hexagonal Sn$_2$AlZr$_6$ (P$\bar{6}$2m, hexagonal); DFT (r2SCAN); energy above the ground-state hull: 30 meV/atom; cohesive energy (E$_{coh}$): 5.41 eV atom⁻¹; DOS at E$_F$: 0.71 per eV per atom; bare Sommerfeld coefficient: 15.12 mJ/(mol K²); ρ$_{calc}$: 6.65 g/cm³; ΔH$_f$ (incl. SOC): -0.498 eV atom⁻¹
Sr2MnTiO6 (P4/mmm); r²SCAN+U; phonon entropy S$_{ph}$(50 K): 10 J/(mol K); phonon entropy S$_{ph}$(100 K): 47 J/(mol K); phonon entropy S$_{ph}$(200 K): 131 J/(mol K); phonon entropy S$_{ph}$(298 K): 203 J/(mol K); phonon entropy S$_{ph}$(600 K): 356 J/(mol K); phonon entropy S$_{ph}$(1000 K): 478 J/(mol K)
orthorhombic PtSc$_2$Y (Immm, orthorhombic); DFT (r2SCAN); energy above the ground-state hull: 102 meV/atom; cohesive energy (E$_{coh}$): 5.15 eV atom⁻¹; DOS at E$_F$: 1.07 per eV per atom; bare Sommerfeld coefficient: 10.04 mJ/(mol K²); ρ$_{calc}$: 6.72 g/cm³; ΔH$_f$ (incl. SOC): -0.682 eV atom⁻¹
B1 RbH; PET-OMAD-S (machine-learned potential) (remark: doubtful); mean linear thermal expansivity at 300 K: 32.08 10⁻⁶/K; heat-capacity-weighted average of the mode Grüneisen parameters at 300 K: 1.078; constant-pressure heat capacity at 300 K: 39.96 J/(mol K); entropy at 298.15 K: 64.96 J/(mol K)
tetragonal NiCo$_2$Al (P4/mmm, tetragonal); PBEsol+DMFT; electronic specific heat coefficient C$_{el}$/T: 54.28 mJ/(mol K²)
orthorhombic Ni$_6$Zr$_3$Si$_5$ (Pmmn, orthorhombic); DFT (r2SCAN); energy above the ground-state hull: 25 meV/atom; cohesive energy (E$_{coh}$): 5.70 eV atom⁻¹; DOS at E$_F$: 0.47 per eV per atom; bare Sommerfeld coefficient: 15.4 mJ/(mol K²); ρ$_{calc}$: 6.76 g/cm³
orthorhombic AlF$_3$ (Cmcm, orthorhombic); DFT (r2SCAN); Cv (T = 50 K): 6.8 J/(mol K); Cv (T = 100 K): 25.2 J/(mol K); Cv (T = 200 K): 56.0 J/(mol K); Cv (T = 298 K): 73.6 J/(mol K); Cv (T = 600 K): 91.6 J/(mol K); Cv (T = 1000 K): 96.8 J/(mol K) [experimental value: AlF3 (R-3c): heat capacity 75.122 J/(mol K) (298.15 K)]
monoclinic Al$_4$Ga$_2$Zn$_5$ (C2/m, monoclinic); DFT (r2SCAN); energy above the ground-state hull: 88 meV/atom; cohesive energy (E$_{coh}$): 2.40 eV atom⁻¹; DOS at E$_F$: 0.31 per eV per atom; bare Sommerfeld coefficient: 8.0 mJ/(mol K²); ρ$_{calc}$: 5.14 g/cm³
monoclinic Pt$_2$IrRh$_4$Ni$_2$ (C2/m, monoclinic); DFT (r2SCAN); energy above the ground-state hull: 69 meV/atom; cohesive energy (E$_{coh}$): 5.51 eV atom⁻¹; DOS at E$_F$: 1.15 per eV per atom; bare Sommerfeld coefficient: 24.30 mJ/(mol K²); ρ$_{calc}$: 15.08 g/cm³; ΔH$_f$ (incl. SOC): -0.003 eV atom⁻¹
Ga3BP4 (Cm); DFT (PBEsol); mean linear thermal expansivity at 300 K: 4.274 10⁻⁶/K; heat-capacity-weighted average of the mode Grüneisen parameters at 300 K: 0.637; constant-pressure heat capacity at 300 K: 165.68 J/(mol K); entropy at 298.15 K: 183.04 J/(mol K)
tetragonal WTi$_2$Sc (P4/mmm, tetragonal); DFT (r2SCAN); energy above the ground-state hull: 114 meV/atom; cohesive energy (E$_{coh}$): 5.25 eV atom⁻¹; DOS at E$_F$: 0.89 per eV per atom; bare Sommerfeld coefficient: 8.36 mJ/(mol K²); ρ$_{calc}$: 7.26 g/cm³; ΔH$_f$ (incl. SOC): 0.097 eV atom⁻¹
monoclinic Zn$_2$Ni$_3$B (C2/m, monoclinic); DFT (r2SCAN); energy above the ground-state hull: 0.0 meV/atom; cohesive energy (E$_{coh}$): 4.13 eV atom⁻¹; DOS at E$_F$: 0.42 per eV per atom; bare Sommerfeld coefficient: 5.94 mJ/(mol K²); ρ$_{calc}$: 8.46 g/cm³
Rh7Sn (Fm-3m); PBEsol+DMFT; electronic specific heat coefficient C$_{el}$/T: 24.816 mJ/(mol K²)
SrRu2O6 (P-31m); DFT (r2SCAN); Cv (T = 50 K): 28.8 J/(mol K); Cv (T = 100 K): 70.2 J/(mol K); Cv (T = 200 K): 134.1 J/(mol K); Cv (T = 298 K): 170.1 J/(mol K); Cv (T = 600 K): 207.9 J/(mol K); Cv (T = 1000 K): 217.8 J/(mol K)
tetragonal Bi$_3$Ni$_4$Y$_4$Sb$_5$ (P$\bar{4}$m2, tetragonal); DFT (r2SCAN); energy above the ground-state hull: 67 meV/atom; cohesive energy (E$_{coh}$): 4.11 eV atom⁻¹; DOS at E$_F$: 0.51 per eV per atom; bare Sommerfeld coefficient: 19.0 mJ/(mol K²); ρ$_{calc}$: 8.24 g/cm³; ΔH$_f$ (incl. SOC): -0.688 eV atom⁻¹
Pd2Sn with Ni on 2 of 16 Pd sites and Sb on 4 of 8 Sn sites; DFT (r2SCAN); relative formation volume: -13.8 %; heat of formation (ΔH$_{form}$): -0.442 eV/atom; energy above competing phases: 0.042 eV/atom
trigonal NbTiP$_2$ (P$\bar{3}$m1, trigonal); PBEsol+DMFT; electronic specific heat coefficient C$_{el}$/T: 9.408 mJ/(mol K²)
tetragonal Zr$_8$Mg (I4/mmm, tetragonal); DFT (r2SCAN); energy above the ground-state hull: 58 meV/atom; cohesive energy (E$_{coh}$): 5.20 eV atom⁻¹; DOS at E$_F$: 0.99 per eV per atom; bare Sommerfeld coefficient: 21.06 mJ/(mol K²); ρ$_{calc}$: 6.01 g/cm³
orthorhombic AlYSr (Cmcm, orthorhombic); DFT (r2SCAN); energy above the ground-state hull: 74 meV/atom; cohesive energy (E$_{coh}$): 3.41 eV atom⁻¹; DOS at E$_F$: 0.71 per eV per atom; bare Sommerfeld coefficient: 5.04 mJ/(mol K²); ρ$_{calc}$: 3.16 g/cm³
tetragonal Ni$_4$La$_2$GeP$_3$ (P4mm, tetragonal); r²SCAN, quasi-harmonic to first order, at constant pressure, with the electrons' part, if any; r2SCAN-calculated heat capacity Cp at 300 K: 244 J/(mol K)
L12 Ni$_3$Ge; r²SCAN, harmonic, at constant volume; C$_v$ (r2SCAN, harmonic, T = 298 K): 92.4 J/(mol K)
Ir2Pt6Si3B (Cm), element: B; a learned potential, harmonic, on a structure that the potential relaxed and DFT didn't; upper-to-lower edge frequency ratio of the lowest phonon band gap (machine-learning potential, 1 if no gap): 1.69; vibrational zero-point energy calculated with a machine learning force field: 41.6 meV/atom; vibrational entropy at 298 K by a learned potential: 358 J/(mol K); B-projected average phonon frequency ⟨ω⟩ (ML potential): 534 cm⁻¹; MLIP-predicted per-axis RMS thermal displacement of B atoms at 298 K: 0.073 Å
GaVO4 (Cmcm); DFT (r2SCAN); phonon entropy S$_{ph}$(50 K): 4.2 J/(mol K); phonon entropy S$_{ph}$(100 K): 19.8 J/(mol K); phonon entropy S$_{ph}$(200 K): 61.8 J/(mol K); phonon entropy S$_{ph}$(298 K): 100.2 J/(mol K); phonon entropy S$_{ph}$(600 K): 186.0 J/(mol K); phonon entropy S$_{ph}$(1000 K): 257.4 J/(mol K)
tetragonal CuMnSc$_2$C (P4/mmm, tetragonal); DFT (r2SCAN); energy above the ground-state hull: 36 meV/atom; cohesive energy (E$_{coh}$): 4.93 eV atom⁻¹; DOS at E$_F$: 0.40 per eV per atom; bare Sommerfeld coefficient: 4.70 mJ/(mol K²); ρ$_{calc}$: 4.71 g/cm³